Calculated properties

We ran r2SCAN on conichalcite (CaCu(AsO₄)(OH)) (at 300 K) and found that its cutoff frequency for 50% of the phonon heat transport is 62 cm⁻¹ and its cutoff frequency for 90% of the phonon heat transport is 129 cm⁻¹.

When La₂InSbO₇ (No. 74) (at 600 K) is calculated with r2SCAN, the cutoff frequency for 50% of the phonon heat transport is 56 cm⁻¹ and the cutoff frequency for 90% of the phonon heat transport is 223 cm⁻¹.

We ran r2SCAN+rVV10 on RbSmSe2 (R-3m) (at 300 K) and found that its cutoff frequency for 50% of the phonon heat transport is 53 cm⁻¹ and its cutoff frequency for 90% of the phonon heat transport is 107 cm⁻¹.

We ran r2SCAN on the palladium silicide Pd₃Si (No. 62) (at 300 K) and found that its cutoff frequency for 50% of the phonon heat transport is 56 cm⁻¹ and its cutoff frequency for 90% of the phonon heat transport is 138 cm⁻¹.

We ran r2SCAN+U on LaV(PO₄)₂ (No. 5) (at 600 K) and found that its cutoff frequency for 50% of the phonon heat transport is 74 cm⁻¹ and its cutoff frequency for 90% of the phonon heat transport is 482 cm⁻¹.

We ran r2SCAN on the Ti-Fe-Ru-Sn compound TiFeRuSn (No. 216) (at 600 K) and found that its cutoff frequency for 50% of the phonon heat transport is 94 cm⁻¹ and its cutoff frequency for 90% of the phonon heat transport is 224 cm⁻¹.

When ordered Hg₀.₅Cd₀.₅Te (No. 31) (at 300 K) is calculated with r2SCAN+rVV10, the cutoff frequency for 50% of the phonon heat transport is 29 cm⁻¹ and the cutoff frequency for 90% of the phonon heat transport is 73 cm⁻¹.

We ran r2SCAN+U on Mg2FeO4 (Cmmm) (at 600 K) and found that its cutoff frequency for 50% of the phonon heat transport is 166 cm⁻¹ and its cutoff frequency for 90% of the phonon heat transport is 404 cm⁻¹.

We ran r2SCAN on BaSc₂(P₂O₇)₂ (No. 2) (at 600 K) and found that its cutoff frequency for 50% of the phonon heat transport is 82 cm⁻¹ and its cutoff frequency for 90% of the phonon heat transport is 408 cm⁻¹.

When BaMgTe₂O₇ (No. 40) (at 300 K) is calculated with r2SCAN, the cutoff frequency for 50% of the phonon heat transport is 58 cm⁻¹ and the cutoff frequency for 90% of the phonon heat transport is 240 cm⁻¹.

We ran r2SCAN on Rb2Tl2PdO6 (C2/m) (at 300 K) and found that its cutoff frequency for 50% of the phonon heat transport is 43 cm⁻¹ and its cutoff frequency for 90% of the phonon heat transport is 136 cm⁻¹.

We ran r2SCAN on Ti₂ZnN MAX phase (at 600 K) and found that its cutoff frequency for 50% of the phonon heat transport is 108 cm⁻¹ and its cutoff frequency for 90% of the phonon heat transport is 233 cm⁻¹.

When Cs2Zr(IO3)6 (R-3) (at 300 K) is calculated with r2SCAN, the cutoff frequency for 50% of the phonon heat transport is 28 cm⁻¹ and the cutoff frequency for 90% of the phonon heat transport is 192 cm⁻¹.

When Al₂Te₂Se (No. 44) (at 600 K) is calculated with r2SCAN+rVV10, the cutoff frequency for 50% of the phonon heat transport is 41 cm⁻¹ and the cutoff frequency for 90% of the phonon heat transport is 94 cm⁻¹.

When Sr2MnSbO6 (I4/m) (at 300 K) is calculated with r2SCAN+U, the cutoff frequency for 50% of the phonon heat transport is 67 cm⁻¹ and the cutoff frequency for 90% of the phonon heat transport is 282 cm⁻¹.

When chrysoberyl-type BeCr₂O₄ (at 600 K) is calculated with r2SCAN+U, the cutoff frequency for 50% of the phonon heat transport is 111 cm⁻¹ and the cutoff frequency for 90% of the phonon heat transport is 245 cm⁻¹.